Simulation summary

PET-OMat-S (machine-learned potential) predicts that Hg2 Mg1 Te5 Zn2 (C222) has a speed of sound (shear waves, polycrystal) of 1.651 km/s and a θD^el of 170.7 K.
SevenNet-l3i5 (machine-learned potential) gives LaY4Ta2O12 (Cm) a speed of sound (shear waves, polycrystal) of 3.033 km/s and a θD^el of 418.0 K.
SevenNet-l3i5 (machine-learned potential) gives Au1 Cu3 Eu2 Ge4 (C222) a speed of sound (shear waves, polycrystal) of 1.773 km/s and a θD^el of 222.6 K.
optPBE-vdW predicts that Pb1 Sn1 W6 (Pm-3) (1:1 superlattice) has a speed of sound (shear waves, polycrystal) of 2.280 km/s and a θD^el of 293.5 K.
r²SCAN+rVV10 gives Mg2SnZnO4 (Pmm2) a speed of sound (shear waves, polycrystal) of 3.310 km/s and a θD^el of 483.9 K.
PBEsol gives Lu2 Ni1 Zn1 (Amm2) a speed of sound (shear waves, polycrystal) of 1.512 km/s and a θD^el of 189.1 K.
HSE06 gives Ta3V3RhNi (R3) a speed of sound (shear waves, polycrystal) of 2.923 km/s and a θD^el of 396.7 K.
PBEsol gives ordered Hg0.5Zn0.5S (Pmc2_1) a speed of sound (shear waves, polycrystal) of 1.937 km/s and a θD^el of 231.1 K.